When BaIr<sub>2</sub>GaP (barium iridium gallium phosphide) in I4mm is calculated with DFT-r2SCAN, the formation energy relative to the convex hull is 0.0 meV atom⁻¹, the cohesive energy of the solid is 5.37 eV atom⁻¹, the electronic DOS g(E<sub>F</sub>) is 0.20 per eV per atom, the bare Sommerfeld coefficient is 2.30 mJ/(mol K²), the density is 9.97 g/cm3 and the formation energy E<sub>f</sub> calculated with spin–orbit coupling (SOC) is -0.840 eV atom⁻¹.
When CuSn with 2/10 of the Cu sublattice occupied by Au is calculated with DFT-r2SCAN, the (V<sub>compound</sub> − V<sub>elements</sub>)/V<sub>elements</sub> is -3.23 %, the formation energy relative to the pure elements is -0.0822 eV/atom and the energy relative to the lowest-energy decomposition products is 0.00033 eV/atom.
When CuAg2Au in P4mm is calculated with DFT-r2SCAN, the formation energy relative to the convex hull is 50 meV atom⁻¹, the cohesive energy of the solid is 3.27 eV atom⁻¹, the electronic DOS g(E<sub>F</sub>) is 0.27 per eV per atom, the bare Sommerfeld coefficient is 2.52 mJ/(mol K²), the density is 12.44 g/cm3 and the formation energy E<sub>f</sub> calculated with spin–orbit coupling (SOC) is -0.007 eV atom⁻¹.
We ran PET-OMAD-S (machine-learned potential) on B2 CoGa in Pm-3m (at 6 GPa) and found that its mean linear thermal expansivity at 300 K is 11.11 ×10⁻⁶ K⁻¹, its Grüneisen coefficient at a temperature of 300 K is 2.046, its C<sub>p</sub>(300 K) is 46.82 J/(mol K) and its standard entropy at 298.15 K is 55.38 J/(mol K).